Simulation summary

| Compound | Space group | Case | Theory | Result |
|---|---|---|---|---|
| MgMn2(PO4)2F2 | P1 | - | r2SCAN+U | electrons per atom (filled shells, F 2p) 5.7; band centre from the valence band top (filled shells, F 2p) -4.60 eV |
| Rb3KIn2I6 | C2/m | - | r2SCAN+rVV10 | field gradient Vzz (K) 0.25 ×10²¹ V/m²; field gradient's asymmetry (K) 0.20; quadrupole coupling size (K) 0.369 MHz; highest NQR line (K) 0.186 MHz; field gradient Vzz (In) 0.44 ×10²¹ V/m²; field gradient's asymmetry (In) 0.10 |
| Bi2NiO6 | Pnnm | - | r2SCAN+U | Curie Weiss temperature -10 K |
| KPb4S5 | C2/m | - | r2SCAN+rVV10 | volume 26.1 Å³ per atom |
| CsSi2O4(OH) | C2/m | - | DFT-r2SCAN | density 3.10 g/cm³; energy above competing phases -7 meV/atom; cohesive energy 5.53 eV/atom |
| Ir2P(100) on top of HfMo2(100) | - | - | r2SCAN+rVV10 | work of separation 5.59 J/m²; shortest distance across 2.52 Å; contact potential 1.52 eV |
| Au2PdAl | Fmmm | - | DFT-r2SCAN | interband ε2 (3 eV) 10; interband ε2 (5 eV) 6.3 |
| CaPd2Ag10 | Fmmm | - | DFT-r2SCAN | electrons per atom (filled shells, Pd 4d) 9.5; band centre from the Fermi level (filled shells, Pd 4d) -2.41 eV; electrons per atom (filled shells, Ag 4d) 9.9; band centre from the Fermi level (filled shells, Ag 4d) -4.72 eV |
| Cs3VBr6 | R-3c | - | r2SCAN+U+rVV10 | electron effective mass 29.00 electron masses |
| CaMg2CrN4 | Pmn2_1 | - | DFT-r2SCAN | nearest neighbours (Cr–N) 1.72 Å; nearest neighbours (Mg–N) 2.06 Å; nearest neighbours (Ca–N) 2.31 Å |
| CaPd2Si | Pnma | - | DFT-r2SCAN | unscreened plasma energy of free electrons 3.68 eV; least unscreened plasma energy over polarisations 3.33 eV; lowest plasmon 13.02 eV; sunlight absorbed by an opaque piece 46 %; daylight through a 10 nm film 28 %; width of hyperbolic range 0.00 eV |
| AgMg2InTe4 | I-42m | - | full matrix elements in PBEsol, on HSE06's bands | electron mobility from full matrix elements 770 cm²/(V s) |
| AuSnTe3 | P-1 | - | r2SCAN+rVV10 | plasma frequency 2.53 eV; rms Fermi velocity 6.62 ×10⁵ m/s; resistivity times mean free path 55.5 ×10⁻¹⁶ Ω m²; lowest plasma frequency 0.48 eV; highest plasma frequency 3.46 eV; resistivity times mean free path along best axis 31.7 ×10⁻¹⁶ Ω m² |
| Sn3Te | P4/mmm | - | r2SCAN+rVV10, for the best-conducting or the mean polarisation | energy of the lowest plasmon for the best-conducting or the mean polarisation 14.58 eV |
| TiPt2Ag | I4/mmm | - | PET-OMat-S (machine-learned potential) | elastic constant C44 103.0 GPa; Poisson's ratio (Hill average) 0.318; longitudinal speed of sound in a polycrystal 4.592 km/s; transverse speed of sound in a polycrystal 2.373 km/s; elastic Debye temperature 315.6 K |
| Y3RhPt2In2Sn | Amm2 | - | DFT-r2SCAN | elastic constant (C44) 44.6 GPa; elastic constant (C55) 54.6 GPa; elastic constant (C66) 55.5 GPa |
| La5Si2B8 | P4/mbm | - | DFT-r2SCAN | formation energy -0.60 eV per atom |
| RuPN | P21/c | - | DFT-PBEsol | formation energy -0.22 eV per atom |
| Li6Ho(BO3)3 | P21/c | Be on B's site, site 4e at 0.41 0.64 0.34 | r2SCAN with HSE06 band edges | zero phonon line (electron capture at charge 0) 5.32 eV; relaxation energy (electron capture at charge 0) 1.50 eV; mean phonon energy (electron capture at charge 0) 79 meV; lower bound on the Huang Rhys factor (electron capture at charge 0) 19.0; classical barrier to nonradiative capture (electron capture at charge 0) 2.45 eV; emission peak if radiative (electron capture at charge 0) 3.83 eV |
| Ba2Zn3CdO6 | C2 | - | DFT-PBEsol | lowest optical phonon at the zone centre (negative if imaginary) 59.15 cm⁻¹ |
| Ba2ScPd3Sb4 | P-4m2 | - | r2SCAN+rVV10 | absorption of a small sphere in water (400 to 700 nm) 16 μm²/μm³; absorption of a small sphere in water (700 to 1350 nm) 9.7 μm²/μm³ |
| cubic yttrium oxide | Ia-3 | Va_{Y} defect, Wyckoff site 8a, x = 0, y = 0, z = 0 | r2SCAN with HSE06 band edges | transition level above valence band (-2/-3) 1.99 eV; transition level below conduction band (-2/-3) 3.66 eV |
| Sr2Mg6Sn3 | P-62m | - | DFT-r2SCAN | bulk modulus 38 GPa |
| Ca2Pd2SnGe3 | Cm | - | DFT-r2SCAN | mean distance from Sn to its 12 nearest neighbours 3.121 Å; mean distance from Ge to its 12 nearest neighbours 3.071 Å |